Simulation summary

DFT (r2SCAN) run on Ni6Ge2Si (P-62m) finished: electronic density of states at the Fermi level N(EF) = 0.26 per eV per atom
HSE06 with independent particles, at long wavelengths run on Rb2AgScF6 (Fm-3m) finished: long-wavelength birefringence in the independent-particle approximation with HSE06 bands = 0.000, long-wavelength refractive index (HSE06-IPA) = 1.49